Calculations on Zn$_{3}$Mn$_{3}$(AsO$_{4}$)$_{4}$ in P2$_{1}$/c with r2SCAN+U yield an avg. Bader vol. (Zn) of 10.0 Å³, an avg. Bader vol. (Mn) of 11.1 Å³, an avg. Bader vol. (As) of 7.9 Å³ and an avg. Bader vol. (O) of 14.9 Å³.
Calculations on zinc blende GeC with r²SCAN yield a calculated lowest direct band-gap energy E$_{dir}$ of 3.755 eV.
Calculations on iron tungsten oxide (FeW$_{6}$O$_{12}$) in R3 with r²SCAN yield a B$_{0}$ of 129 GPa.
With r²SCAN, we obtain for La$_{6}$RuRhPt$_{2}$ intermetallic in R3 an electric field gradient V$_{zz}$ at Ru of -2.67 ×10²¹ V/m², an electric field gradient asymmetry η at the ruthenium nucleus of 0.00, an absolute value of eQV_zz/h at the ruthenium nucleus of 29.7 MHz, a highest nuclear quadrupole resonance frequency of ruthenium of 8.92 MHz, an electric field gradient V$_{zz}$ at Rh of -3.46 ×10²¹ V/m² and an electric field gradient asymmetry η at the rhodium nucleus of 0.00.
Calculations on Sr$_{2}$ZnIn$_{4}$Ga$_{3}$ intermetallic in P-4m2 with r²SCAN yield a real part of the dielectric constant at a wavelength of 633 nm of -0.88 and an imaginary part of the dielectric function at 633 nm of 28.
With HISS, we obtain for BaSr3AsBiO in I4mm an isotropic aggregate V$_{S}$ of 2.315 km s⁻¹ and a θ$_{D}$ from elastic constants of 243.3 K.
With r²SCAN, we obtain for MoNi$_{3}$ intermetallic in Pm-3m a density of electronic states g(E) within roughly 0.4 eV on either side of the Fermi level of 1.071 states/eV per atom, a spin polarisation in the vicinity of the Fermi level of 53.11 % and a maximum spin magnetic moment on a single atom of 1.054 μ_B.
With r2SCAN+rVV10, we obtain for lithium cerium germanide (Li$_{4}$Ce$_{3}$Ge$_{4}$) in Immm a magnetic moment of 0.00 μB per atom.
Calculations on TaV$_{2}$Ir$_{3}$Rh$_{3}$Zn$_{3}$ in Imm2 with r²SCAN yield a density of electronic states g(E) within roughly 0.4 eV on either side of the Fermi level of 0.435 states/eV per atom, a highest phonon frequency at q = 0 for the cell used in the calculation of 246.0 1/cm and a TaIrRhZn–VIrRhZn mixing energy (I-4m2 endmembers as reference) of 1.709 meV/atom.
With r²SCAN, we obtain for LaZnAl intermetallic in P4/nmm an electron-phonon resistivity at 300 K of 47.4 uOhm cm.
Calculations on SrNiH4 in Cmcm with r²SCAN yield a ΔH$_{f}$ of -0.43 eV/atom.
With HSE06, we obtain for boron incorporated on the carbon sublattice next to a carbon vacancy in 4H-SiC (remark: shallow levels aren't counted) a highest stable charge state of 1 e and a q$_{min}$ (most negative stable charge) of -1 e.
With PBEsol+DMFT, we obtain for copper incorporated on the silicon sublattice in X1-Lu$_{2}$SiO$_{5}$ (on 1 of 4 sublattice sites) a largest long-lived d-shell local moment in the paramagnetic state of 0.413 μ_B and a largest instantaneous d-electron local moment of 0.961 μ_B.
Calculations on Mg2PdPt in Cmmm with r²SCAN yield a L* of 83, an a* coordinate in CIELAB color space of 4, a CIELAB b* (+ yellow, − blue) of 3 and a CIELAB chroma C* of 4.
With r2SCAN+U, we obtain for InSnMoO6 in P42nm an indium phonon band centre of 176 1/cm, a tin phonon band centre of 205 1/cm, a molybdenum phonon band centre of 257 1/cm and an oxygen phonon band centre of 451 1/cm.
With HSE06, we obtain for a silver interstitial defect in t-ZrO$_{2}$ (remark: further charges may be stable) a trap level E$_{t}$ − E$_{v}$ (+1/+3) of 1.36 eV, a trap depth E$_{c}$ − E$_{t}$ (+1/+3) of 4.36 eV, a trap level E$_{t}$ − E$_{v}$ (-1/+1) of 4.96 eV and a trap depth E$_{c}$ − E$_{t}$ (-1/+1) of 0.76 eV.
With r2SCAN shifted to the HSE06 gap, we obtain for Ba$_{7}$H$_{12}$I$_{2}$ in P-6 an ordinary refractive index at 589 nm of 2.07 and a refractive index n in the crystallographic c direction at λ = 589 nm of 2.05.
With r²SCAN, we obtain for InGa$_{5}$P$_{5}$Sb in P3m1 a lowest zone-center optical phonon frequency (negative if imaginary) of 36.72 1/cm.
Calculations on manganese chromium iridium oxide (MnCr$_{2}$IrO$_{8}$) in Cmmm with r2SCAN+U yield a total DOS at the Fermi energy calculated with SOC of 0.27 per eV per atom.
Calculations on cesium bismuth fluoride (CsBi$_{2}$F$_{7}$) in Cmmm with r²SCAN yield a ΔH$_{f}$ of -2.70 eV/atom.
With r2SCAN+rVV10, we obtain for strontium indium iodide (SrInI$_{3}$) in Cmcm an energy above the convex hull of 24 meV/atom, a cohesive energy of 3.14 eV/atom, a calculated density of 4.62 g/cm³ and a heat of formation with spin-orbit effects included of -1.333 eV/atom.
With r²SCAN, we obtain for thorium phosphide (Th$_{3}$P$_{4}$) in I-43d an electron polaron coupling constant α of 0.267, a polaron binding energy for electrons of 9.6 meV, an electron polaron effective mass of 0.33 mₑ and an average ħω_LO of 36 meV.
With r2SCAN+U, we obtain for KLiPuBr6 in P-31c a magnetic moment of 0.44 μB per atom.
Calculations on LaRhAl$_{2}$ intermetallic in Cmcm with r²SCAN yield a modulus of rigidity (G) of 37.3 GPa, an E of 96.8 GPa, a negative ratio of transverse to axial strain of 0.30, a calculated density of 5.94 g/cm³, a B of 74.3 GPa and a universal anisotropy of 1.2.
With r²SCAN, we obtain for Ag$_{2}$Zn(CO$_{3}$)$_{2}$ in R-3 a silver phonon band centre of 83 1/cm, a zinc phonon band centre of 162 1/cm, a carbon phonon band centre of 981 1/cm and an oxygen phonon band centre of 493 1/cm.
With HISS, we obtain for the (110) surface of Y2ZnAl in Fm-3m (10.0 Å film) a vacuum work function of 3.68 eV.
Calculations on nickel vanadium oxide (NiV$_{2}$O$_{6}$) in P-1 with Boltzmann equation in r2SCAN+U+rVV10 (remark: without scattering by spins) yield a smallest principal value of the lattice thermal conductivity tensor at 300 K from the Boltzmann transport equation with r²SCAN+U of 5.56 W m-1 K-1, a ratio of κ$_{ph}$ along the most conductive direction to that along the least conductive (300 K, Boltzmann equation, r²SCAN+U) of 1.42 and a r2SCAN+U+rVV10 mean lattice thermal conductivity κ$_{l}$ at 300 K of 6.8 W m-1 K-1.
Calculations on C3H3AgN2O3S in P2_1/c with r2SCAN+rVV10 yield a number of electrons in occupied 2p states per N atom of 3.2, an occupied N 2p band centre relative to the VBM of -5.70 eV, a number of electrons in occupied 1s states per H atom of 0.6, an occupied H 1s band centre relative to the VBM of -7.73 eV, a number of electrons in occupied 3p states per S atom of 1.2 and an occupied S 3p band centre relative to the VBM of -7.04 eV.
With HSE06+SOC, we obtain for sodium aluminum arsenide (Na$_{3}$AlAs$_{2}$) in Ibam an intrinsic σ/τ along the a axis at 900 K of 0.00037 ×10¹⁸ per Ω m s, an undoped conductivity σ along lattice vector b divided by scattering time τ at 900 K of 0.00028 ×10¹⁸ per Ω m s and an intrinsic σ/τ along c at 900 K of 0.00049 ×10¹⁸ per Ω m s.
With r2SCAN+U, we obtain for LiFeSiO$_{4}$ in Pc (remark: without LO-TO splitting) a highest-frequency Γ mode without LO–TO splitting of 947 1/cm.
With WC, we obtain for BaTeWO$_{6}$ in P3 a cell volume per atom of 16.2 Å³/atom.
With HSE12, we obtain for Y$_{2}$AuPd$_{3}$ intermetallic in P4mm a calculated bandgap of 0.00 eV.